With r²SCAN+U, we obtain for CrO₆SbZr (P3̄1c, No. 163) a net moment of 0.00 μB/formula unit. Calculations on LaMo₂N₆Y (P2₁/m, No. 11) with r2SCAN yield a total magnetic moment of 0.00 μB per formula unit. Calculations on Ag₃O₃Sc (P2₁/m, No. 11) with r2SCAN yield a net magnetic moment of 0.00 μB per formula unit. Calculations on ZrAs3 (Pnma) with r²SCAN+D4 yield a total magnetic moment per formula unit of 0.00 μB.